Ta2NbRu (space group Fm-3m) was studied in r²SCAN, where its unit cell volume (16 atoms) equals 265.0 Å³.

Cu (space group Fm-3m) was studied in r²SCAN, where its unit cell volume equals 45.72 Å³, its number of atoms in the cell equals 4 and its volume per atom equals 11.43 Å³.

Within r²SCAN, LiBa2PuO6 (space group Fm-3m) is found to have a unit cell volume (Z = 4) of 580.4 Å³.

Co4CuIn3 (space group P3m1) was studied in GGA-PBEsol, where its unit cell volume equals 116.2 Å³ and its number of atoms in the cell equals 8.

Within r2SCAN+rVV10, MgPb3S3Se (space group Cm) is found to have a unit cell volume (Z = 2) of 397.0 Å³.

Within GGA-PBEsol, Sn3C2Ge (space group I-4m2) is found to have a unit cell volume of 236.6 Å³ and a number of formula units Z of 2.

Within r2SCAN+U, Fe3O4 (space group C2/m) is found to have a unit cell volume of 303.0 Å³, a number of formula units Z of 4 and a volume per atom of 10.82 Å³.

Within HSE, Cd2HgSe3 (space group Cm) is found to have a unit cell volume (12 atoms) of 349.8 Å³.

YMgGa (space group P63/mmc) was studied in r²SCAN, where its unit cell volume (6 atoms) equals 132.3 Å³ and its volume per atom equals 22.05 Å³.

Within r²SCAN, BaPb3ZnF10 (space group Cm) is found to have a unit cell volume of 475.5 Å³ and a number of atoms in the cell of 30.

Within r²SCAN, GdGeSbO6 (space group P312) is found to have a unit cell volume (Z = 1) of 111.9 Å³.

Within HSE, SrTi2Ir3 (space group P4/mmm) is found to have a unit cell volume (6 atoms) of 103.0 Å³ and a volume per atom of 17.16 Å³.

CsNbBr6 (space group R-3m) was studied in r²SCAN, where its unit cell volume (hexagonal axes, Z = 3) equals 932.4 Å³ and its volume per atom equals 38.85 Å³.

ZrTiSi4 (space group F222) was studied in PET-OMat-S (machine-learned potential), where its unit cell volume (24 atoms) equals 372.7 Å³ and its volume per atom equals 15.53 Å³.

ZrRuNiIn (space group F-43m) was studied in r²SCAN, where its unit cell volume (16 atoms) equals 259.9 Å³.

SeBr2 (space group P42/mnm) was studied in r²SCAN, where its unit cell volume (6 atoms) equals 228.7 Å³.

CaZrCoSi (space group Pmc21) was studied in r²SCAN, where its unit cell volume (Z = 4) equals 346.7 Å³ and its volume per atom equals 21.67 Å³.

NiAs-type PtSn (space group P63/mmc) was studied in rVV10, where its unit cell volume equals 86.32 Å³ and its number of atoms in the cell equals 4.

Yb2Ag3RuSi4 (space group C222) was studied in PET-OMat-S (machine-learned potential), where its unit cell volume equals 351.3 Å³ and its number of formula units Z equals 2.

Within PET-OMat-S (machine-learned potential), WCr (space group Imma) is found to have a unit cell volume of 111.7 Å³, a number of atoms in the cell of 8 and a volume per atom of 13.96 Å³.

Within HSE06+D3, CO2 (space group P42/mnm) (remark: doubtful: two programs disagree under rVV10) is found to have a unit cell volume (Z = 2) of 90.62 Å³.

TaV3Si2C2 (space group P3m1) was studied in MACE-MPA-0 (machine-learned potential), where its unit cell volume equals 95.73 Å³ and its number of atoms in the cell equals 8.

Ti2IrGe2 (space group P4/mnc) was studied in GGA-PBEsol, where its unit cell volume (20 atoms) equals 300.0 Å³.

h-ScN (space group P63/mmc) was studied in MS2, where its unit cell volume equals 53.61 Å³ and its number of formula units Z equals 2.